Computed values

TbCr₄Al₈ (I4/mmm, #139) by r²SCAN (remark: metallic, and in good metals electrons carry most of the heat) => B/G 1.13, longitudinal sound velocity vL 6.82 km s⁻¹, transverse speed of sound 4.34 km s⁻¹, Debye sound velocity vD 4.77 km s⁻¹, Debye temperature (ΘD) 561 K, minimal lattice thermal conductivity (k_min) 1.3 W/(m·K)
PtCuAl₂ (Fm3̄m, #225) by r²SCAN => interband imaginary permittivity ε″ at 3 eV 13, interband imaginary permittivity ε″ at 5 eV 6.8
C₁₀H₂₀MoN₂O₂ (P1̄, #2) by r2SCAN+rVV10 => mean Bader atomic volume of nitrogen 11.9 Å3, mean Bader atomic volume of hydrogen 6.6 Å3, mean Bader atomic volume of molybdenum 14.5 Å3, mean Bader atomic volume of carbon 8.2 Å3, mean Bader atomic volume of oxygen 15.5 Å3
CaBeGe (P6̄m2, #187) by r²SCAN => pressure coefficient of the highest zone-center phonon frequency 10.26 cm⁻¹ per GPa, Grüneisen parameter γ of the highest Γ-point mode 1.43, Raman pressure coefficient ∂ω/∂p (highest-frequency Raman line) 10.26 cm⁻¹ per GPa, minimum Grüneisen parameter of zone-center modes above 50 cm⁻¹ 0.81, hydrostatic bulk modulus 62 GPa, frequency of the highest optical mode at q = 0 neglecting LO–TO splitting 443 cm-1
double perovskite Ba₂CaTeO₆, V_Te center, in the growth regime where the defect forms most readily by r2SCAN with HSE06 band edges (remark: further charges may be stable) => formation energy at the VBM for charge state +4 1.55 eV, formation energy at the VBM for charge state +3 1.57 eV, formation energy at the VBM for charge state +2 2.77 eV, formation energy at the VBM for charge state +1 4.79 eV, formation energy at the VBM for charge state 0 6.76 eV, formation energy at the VBM for charge state -1 9.17 eV
Gd2CuO4 (I4/mmm) by r2SCAN+U with independent particles and r2SCAN+U's gap, at long wavelengths => Δn(ω→0) in the IPA 0.415, long-wavelength refractive index (IPA) 2.39
KAs₄O₆(N₃) (P6/mmm, #191), (112̄0) surface, terminated by half a layer of O over KAs₄O₂N₃ by r²SCAN => surface energy 0.31 J/m²
Y4Ni2Ag5 (P2/m) by r²SCAN => bulk modulus B0 75 GPa
tau7-Fe₂Al₃Si₃, T = 300 K by r²SCAN => frequency at 50% cumulative lattice thermal conductivity for 100 nm grains 61 cm-1, frequency at 90% cumulative lattice thermal conductivity for 100 nm grains 223 cm-1
GdAlO3 perovskite (Pnma) by r²SCAN => root mean square displacement (RMSD) of O along the crystallographic a axis at 298 K 0.070 Å, u_rms(O) along b at 298 K 0.068 Å, u_rms of O along c at 298 K 0.067 Å
CeMgSn₂ (I4̄2m, #121) by r²SCAN => bulk resistivity times mean free path along the axis where the product is largest 87.6 ×10⁻¹⁶ Ω m², transport spin polarization Pt 20 %
YMn₂C₂ (Fddd, #70) by r²SCAN => fractional change in magnetic moment per fractional change in volume 3.60, bulk modulus 134 GPa
SrPbHf₂O₆ (R3, #146) by r²SCAN => ρ_calc 8.95 g/cm^3, decomposition energy ΔEd (compound minus competing phases) 15 meV/atom, cohesive energy of the solid 6.64 eV per atom
rock-salt CsBr (Fm-3m) by HSE06+BSE => EB of the lowest-lying direct exciton 1.010 eV, E_opt (first bright exciton) 4.360 eV, RI at 589 nm (incl. excitons) 1.756 [measured: CsBr (cubic, Pm-3m): refractive index = 1.6984 (at 589 nm, 298 K)]
TlTi₈Nb₈Sb₇O₄₈ (P1, #1) by r²SCAN => bulk modulus B0 108 GPa
KGdTe₂ (R3̄m, #166) by r²SCAN => bulk modulus B0 29 GPa
LiTi₃C₂O₂ (R3̄m, #166) by r²SCAN => atomic volume 9.6 Å^3/atom
RhPO₄ (Imma, #74), p-type conduction by r2SCAN+SOC (remark: The undoped crystal's own electrons and holes change the coefficient by 10 μV/K or more up to 10¹⁸ per cm³ at 900 K, and the second set's often at heavier doping and lower temperature too. Those values hang on the gap, and on giving electrons and holes the same relaxation time. r2SCAN usually makes a gap too narrow. HSE06 gives these bands a gap of 3.14 eV) => thermoelectric power at 900 K and a carrier density of 1e+18 cm⁻³ 725 μV K⁻¹, thermoelectric power at 900 K and a carrier density of 1e+19 cm⁻³ 589 μV K⁻¹, thermoelectric power at 900 K and a carrier density of 1e+20 cm⁻³ 392 μV K⁻¹, thermoelectric power at 900 K and a carrier density of 1e+21 cm⁻³ 197 μV K⁻¹
wollastonite-type CaGeO₃, electrons as charge carriers by HSE06+SOC => (S²σ/τ)_max at T = 300 K 2.8 ×10¹⁰ W/(m K² s), (S²σ/τ)_max at T = 600 K 7.7 ×10¹⁰ W/(m K² s), (S²σ/τ)_max at T = 900 K 14 ×10¹⁰ W/(m K² s)
RbClF6 (R-3) by r2SCAN+SOC => magnitude of the valence-band spin splitting 0.00 meV, k-linear spin-splitting coefficient of the valence band 0.00 eV Å, spin-orbit-induced spin splitting in the conduction band 0.00 meV, conduction band spin splitting parameter αc 0.00 eV Å
TiPd8 (I4/mmm), (001) surface, 5.8 Å film by MS-PBEl (remark: doubtful: it includes the strain energy of another functional's geometry) => surface energy 1.84 J/m²
MoSeS/WSe₂ vdW heterojunction by HSE06 with r2SCAN's spin-orbit shift => computed bandgap of WSe₂ 1.72 eV, computed bandgap of MoSeS 1.94 eV
CdSiN₂ (I4̄2d, #122), P = 2 GPa by PBEsol => atomic volume 11.6 Å^3/atom
Co(0001) on SrMoO4(112) (scheelite structure) by r2SCAN+rVV10 (remark: this method failed a lab check: a work of adhesion's change between two substrates) => interfacial cleavage energy 0.89 J/m², adhesion energy Wad (capped at twice the metal's surface energy) 0.89 J/m², contact angle 131 °